Calculated properties

r2SCAN gives SrCeO3 (Pnma) an isochoric heat capacity C_V at T = 50 K of 24.5 J/(mol K), an isochoric heat capacity C_V at T = 100 K of 58.0 J/(mol K), an isochoric heat capacity C_V at T = 200 K of 94.5 J/(mol K), an isochoric heat capacity C_V at T = 298 K of 108.5 J/(mol K), an isochoric heat capacity C_V at T = 600 K of 120.0 J/(mol K) and an isochoric heat capacity C_V at T = 1000 K of 123.0 J/(mol K). r2SCAN gives the Mg-Ag compound MgAg₅ (C2/m, No. 12) an E_above_hull of 7 meV per atom, a cohesive energy of the solid of 2.76 eV atom⁻¹, a N(E_F) of 0.27 per eV per atom, an unrenormalised electronic heat capacity coefficient of 3.78 mJ/(mol K²) and a mass density of 8.96 g/cm^3. PET-MAD, harmonic, on a structure that the potential relaxed and DFT didn't gives bismuth scandium selenide (BiSc₂Se₅) (C2/m, No. 12) a MLIP ratio of the top to the bottom of the first phonon gap (1 if gapless) of 1, a zero-point energy from a machine-learned potential of 25.6 meV per atom and a MLIP vibrational entropy S_vib at 298 K of 311.2 J/(mol K). PBEsol+DMFT predicts that indium titanium copper oxide (In₃TiCu₂O₆) (C2/m, No. 12) has a coefficient of the T-linear term in the electronic heat capacity of 33.25 mJ/(mol K²). r2SCAN gives the Ru-Rh-Ga-Sn compound RuRhGaSn (F4̄3m, No. 216) an E_above_hull of 92 meV per atom, a cohesive energy of the solid of 4.81 eV atom⁻¹, a N(E_F) of 0.36 per eV per atom, an unrenormalised electronic heat capacity coefficient of 3.40 mJ/(mol K²), a mass density of 10.78 g/cm^3 and a SOC-corrected formation energy of -0.350 eV atom⁻¹. r2SCAN predicts that In3GaSb4 (I-42m) has a lowest optical phonon frequency at Γ (imaginary shown as negative) of 43.98 cm^-1, an average linear thermal expansion coefficient at 300 K of 5.752 ×10⁻⁶ K⁻¹, an average Grüneisen parameter at 300 K of 0.662, a C_P(T = 300 K) of 193.28 J/(mol K) and an entropy (298.15 K) of 339.20 J/(mol K). r2SCAN gives Ag₃RuO₃F₃ (R3, No. 146) an E_above_hull of 17 meV per atom, a cohesive energy of the solid of 3.65 eV atom⁻¹, a N(E_F) of 0.40 per eV per atom, an unrenormalised electronic heat capacity coefficient of 9.4 mJ/(mol K²) and a mass density of 6.59 g/cm^3. r2SCAN predicts that MgScTa2N4 (P2/m) has an E_above_hull of 119 meV per atom, a cohesive energy of the solid of 6.60 eV atom⁻¹, a N(E_F) of 0.31 per eV per atom, an unrenormalised electronic heat capacity coefficient of 5.92 mJ/(mol K²), a mass density of 9.55 g/cm^3 and a SOC-corrected formation energy of -1.492 eV atom⁻¹.